First-principles data

r2SCAN meta-GGA predicts that La2Rh6SnB [R-3m] has a DOS(EF) of 0.63 per eV per atom.
r2SCAN+rVV10 predicts that CaScSb [P4/nmm] has a maximum local spin magnetic moment μ_spin within a sphere of 0.42 μ_B.
r2SCAN meta-GGA gives Mg3Zn4 [P63/m] an electric field gradient Vzz at Mg of 0.53 ×10²¹ V/m², a quadrupole asymmetry parameter for magnesium of 0.62, an unsigned quadrupole coupling constant (QCC) of Mg of 2.57 MHz and a maximum magnesium nuclear quadrupole resonance (NQR) frequency of 0.725 MHz.
r2SCAN+rVV10 gives monoclinic Cu6Sn5(100)/cubic MgTe2(110) a shortest nearest-neighbour distance across the interface of 2.56 Å and an interfacial dipole of 0.07 eV.
vdW-DF-C09 gives the (010) surface plane of ZrMoSi [Pnma] (5.2 Å slab) an electronic density of states near the Fermi level (within about 0.2 eV) of 0.998 states/eV per atom.
r2SCAN+rVV10 gives Pnnm NiSb2(010) on P63/mmc Ti3Al(0001) a work of separation (WoS) of 2.42 J m-2, a shortest nearest-neighbour distance across the interface of 2.60 Å and a contact potential difference of 0.50 eV.
r2SCAN+U predicts that CsNpPuO6 [C2/m] has a volume of 19.1 Å³ per atom.
r2SCAN meta-GGA predicts that Co6Ni5Rh [Cmmm] has a cobalt 3d density of states at the Fermi energy per eV per cobalt atom of 0.88, a nickel 3d density of states at the Fermi energy per eV per nickel atom of 0.54 and a rhodium 4d density of states at the Fermi energy per eV per rhodium atom of 0.44.
r2SCAN shifted to the HSE06 gap gives CuAu2F8 [P21/c] an absorption threshold for vertical transitions at α = 1 μm⁻¹ of 3.82 eV, a computed E_onset − Eg of 0.02 eV, an absorption threshold for vertical transitions at α = 10 μm⁻¹ of 3.85 eV, a direct-transition absorption coefficient α(589 nm) of 0.00 per μm and a limiting efficiency of a 0.5-micrometre-thick solar cell based on the direct absorption spectrum of 0.2 %.
r2SCAN meta-GGA gives palladium trifluoride (PdF3) [R-3c] a palladium 4d density of states at the Fermi energy per eV per palladium atom of 0.33 and a fluorine 2p density of states at the Fermi energy per eV per fluorine atom of 0.081.
r2SCAN meta-GGA gives BaPdO3 [P63cm] (remark: signs depend on the cell's orientation) a piezoelectric constant e15 of -0.06 C/m², a piezoelectric constant e31 of -0.28 C/m² and a piezoelectric constant e33 of -0.63 C/m².
r2SCAN meta-GGA gives Nb7Rh [R-3m] a volume of 17.4 Å³ per atom.
PBE0 gives Sc on the Mg site neighboring Na on the Mg site in magnesium oxide (MgO) a complex binding energy ((Na_Mg-Sc_Mg)[0] formed from Na_Mg[-] + Sc_Mg[+], energy cost of separating the pair) of 0.51 eV.
r2SCAN+rVV10 predicts that SrCdAsI [R-3m] has an electron occupation of the 5p subshell per iodine atom of 5.7 and an occupied I 5p band centre relative to the VBM of -2.29 eV.
r2SCAN meta-GGA gives Y2AgAu3Al4 [P-4m2] an average QTAIM charge of Y of 1.76 e, an average QTAIM charge of Ag of -1.23 e, an average QTAIM charge of Au of -2.87 e and an average QTAIM charge of Al of 1.58 e.
r2SCAN meta-GGA gives the (20-1) surface of Cs2PaF7 [C2/c] (ending in F over F, from the bulk band edges) a conduction band minimum below the vacuum level of 4.02 eV.